Calculated properties

[r2SCAN+rVV10] R-3m BaNiF6(11-20) on R-3c Al2O3(0001): W_sep = 1.07 J m⁻², d_min (film–substrate) = 1.72 angstrom, interfacial dipole = 0.615 eV
[r2SCAN+rVV10] bilayer PdTeSe (remark: this method failed a lab check: work of separation): work of separation W_sep = 0.598 J m⁻²
[r2SCAN+rVV10] hexagonal VP(10-10) with a Td-TaIrTe4(001) overlayer: W_sep = 0.438 J m⁻², d_min (film–substrate) = 2.71 angstrom, contact potential difference (CPD) = -0.537 eV
[r2SCAN+rVV10] tetragonal BaTiO3(100) with an orthorhombic PbZrO3(001) overlayer: W_sep = 2.49 J m⁻², d_min (film–substrate) = 1.97 angstrom, interfacial dipole = -0.67 eV